First-principles data

When Ga2AlInP2Sb2 (P1) is calculated with PET-OMAD-S (machine-learned potential), the cell volume is 202.0 Å³, the number of formula units Z is 1 and the volume per atom is 25.24 Å³. When Mn2FeNi9 (P-3m1) is calculated with r²SCAN, the volume of the unit cell is 132.6 Å³, the number of formula units Z is 1 and the volume per atom is 11.05 Å³. We ran LDA on SnPbIn2Rb2 (P4mm) and found that its cell volume V (6 atoms) is 203.2 Å³. When V2Ac3LiO9 (C2) is calculated with r²SCAN+U, the cell volume is 367.2 Å³ and the number of formula units Z is 2. When TaSe2H (Cm) is calculated with HSE06+D3, the volume of the unit cell (8 atoms) is 135.0 Å³. We ran vdW-DF-cx on Pd2Hg2Se3S (P1) and found that its cell volume V (8 atoms) is 177.1 Å³. When PtLaBa (P4/nmm) is calculated with PET-MAD-S 1.6 (machine-learned potential), the unit-cell volume is 203.9 Å³, the number of atoms in the cell is 6 and the volume per atom is 33.99 Å³. When CuSO4 (P2_1/m) is calculated with r²SCAN, the volume of the conventional unit cell (Z = 2) is 134.9 Å³ and the volume per atom is 11.24 Å³.